First-principles data

We ran DFT-r2SCAN on Mg8Ce5Ge8 (C2/m) and found that its unit-cell volume is 995.4 Å³ and its number of formula units Z is 2. We ran r2SCAN+D3 on CdMg3 (P63/mmc) and found that its cell volume is 166.2 Å³, its number of formula units Z is 2 and its volume per atom is 20.78 Å³. We ran RPBE on InNiAg (I4mm) and found that its conventional cell volume (Z = 2) is 103.7 Å³. When BiZr2Sc2Sb (I4mm) is calculated with DFT-r2SCAN, the unit-cell volume (12 atoms) is 283.8 Å³. We ran DFT-r2SCAN on CrMo4Ti (C2/m) and found that its cell volume V (12 atoms) is 180.0 Å³ and its volume per atom is 15.00 Å³. We ran DFT-PBE on Ge2ON2 (Cmc21) and found that its cell volume is 285.8 Å³, its number of atoms in the cell is 20 and its volume per atom is 14.29 Å³. We ran DFT-r2SCAN on AuThSi (P63/mmc) and found that its unit cell volume is 133.7 Å³ and its number of atoms in the cell is 6. When Al2LiSbO6 (R3) is calculated with DFT-HSE06, the cell volume (hexagonal axes) is 282.0 Å³ and the number of formula units Z is 3. We ran DFT-PBEsol on Cu2InBSe4 (C2) (remark: doubtful: it relaxed to a cell whose proportions differ from the given one's by over 8%) and found that its unit cell volume is 323.0 Å³ and its number of formula units Z is 2. We ran MACE-MPA-0 (machine-learned potential) on Sn2NiAg5 (Pmm2) and found that its volume of the unit cell (8 atoms) is 146.6 Å³. When α-anhydrous beryllium sulfate is calculated with r2SCAN+rVV10, the cell volume V (Z = 2) is 135.1 Å³. When B3AlN3As (Pm) is calculated with DFT-r2SCAN, the unit cell volume (Z = 1) is 80.23 Å³. When Zn2Al (Cmmm) is calculated with DFT-r2SCAN, the volume of the unit cell (Z = 4) is 180.3 Å³. When GaLa2Si3 (Pmm2) is calculated with DFT-r2SCAN, the unit cell volume (6 atoms) is 132.7 Å³. When In2NP (P-4m2) is calculated with PBE+D3(BJ), the cell volume is 82.01 Å³, the number of formula units Z is 1 and the volume per atom is 20.50 Å³. We ran DFT-HSE06 on GaAlCd2Ti2Hf2 (Pmm2) and found that its volume of the unit cell is 294.9 Å³, its number of atoms in the cell is 16 and its volume per atom is 18.43 Å³.